## Mo2Ru3Ni (P3m1)
GGA-PBEsol results
frequency of the lowest Γ-point optical mode (negative values denote imaginary frequencies): 66.95 cm⁻¹

## Hg₂STe (I4̄2d)
r²SCAN results
frequency of the lowest Γ-point optical mode (negative values denote imaginary frequencies): 16.65 cm⁻¹

## Zr₂HfC₃ (P3m1), (0001) biaxial strain, ε = +1.6%
GGA-PBEsol results
frequency of the lowest Γ-point optical mode (negative values denote imaginary frequencies): 80.56 cm⁻¹

## Mg₂Ag₂Sr₃P₄ (P3̄m1)
GGA-PBEsol results
frequency of the lowest Γ-point optical mode (negative values denote imaginary frequencies): 57.05 cm⁻¹

## SnPtLi₂ (F4̄3m)
PET-MAD-S 1.6 (machine-learned potential) results
frequency of the lowest Γ-point optical mode (negative values denote imaginary frequencies): 131.1 cm⁻¹

## PtGe₂ (platinum digermanide) (Fm3̄m)
optB86b-vdW results
frequency of the lowest Γ-point optical mode (negative values denote imaginary frequencies): 158.5 cm⁻¹

## Cd₃Mg₂S₄Se (Imm2), (001) biaxial strain, ε = +0.75%
GGA-PBEsol results
frequency of the lowest Γ-point optical mode (negative values denote imaginary frequencies): 39.41 cm⁻¹
average high-frequency dielectric constant: 5.492
directionally averaged long-wavelength refractive index: 2.343

## CdI2-type hafnium diselenide, +2.4% shear deformation between [11̄00] and [112̄0]
r²SCAN+D3(BJ) results
frequency of the lowest Γ-point optical mode (negative values denote imaginary frequencies): 103.6 cm⁻¹
average κ_L at 300 K: 8.614 W m-1 K-1
κ_L (⊥ c, 300 K): 11.82 W m-1 K-1
κ_L along the c axis at 300 K: 2.203 W m-1 K-1
average κ_L at 300 K (isotopically pure): 8.707 W m-1 K-1

## MgMoPd6 (P4/mmm)
GGA-PBEsol results
frequency of the lowest Γ-point optical mode (negative values denote imaginary frequencies): 110.9 cm⁻¹
e-ph resistivity at 300 K (I ∥ ab): 27.69 μΩ·cm
phonon contribution to the c-axis resistivity at 300 K: 132.1 μΩ·cm
electron-phonon coupling constant λ: 0.216
mean free path of electrons at 300 K: 8.810 nm

## InLuS₂ (P6₃/mmc)
GGA-PBEsol results
frequency of the lowest Γ-point optical mode (negative values denote imaginary frequencies): 35.23 cm⁻¹
average high-frequency dielectric constant: 9.416
directionally averaged long-wavelength refractive index: 3.068

## Ca₂SbH (P4/nmm)
GGA-PBEsol results
frequency of the lowest Γ-point optical mode (negative values denote imaginary frequencies): 70.24 cm⁻¹

## MgCaSe₂ (P4/mmm)
r²SCAN results
frequency of the lowest Γ-point optical mode (negative values denote imaginary frequencies): 81.30 cm⁻¹